Simulation summary

ZnMgO<sub>2</sub> (space group P6<sub>3</sub>/mmc, #194) was studied in DFT-r2SCAN, where its average volume per atom equals 12.1 Å³ per atom.